Calculated properties

According to r2SCAN+U, VBO3 (P21/m, no. 11) has a modulus of rigidity (G) of 75.6 GPa, an E of 198 GPa, a Poisson's ratio of 0.31, a density of 3.85 g cm⁻³, an incompressibility K of 172 GPa and an A^U of 2.2.

At the r2SCAN level, MgZr5In3 (P63/mcm, no. 193) shows a modulus of rigidity (G) of 54.2 GPa, an E of 137 GPa, a Poisson's ratio of 0.26, a density of 6.86 g cm⁻³, an incompressibility K of 96.8 GPa and an A^U of 0.31.

At the r2SCAN level, Y5Zr3N8 (R-3m, no. 166) shows a modulus of rigidity (G) of 148 GPa, an E of 358 GPa, a Poisson's ratio of 0.21, a density of 6.39 g cm⁻³, an incompressibility K of 204 GPa and an A^U of 0.01.

At the r2SCAN level, Ti6N (P-31m, no. 162) shows a modulus of rigidity (G) of 78 GPa and an E of 197 GPa.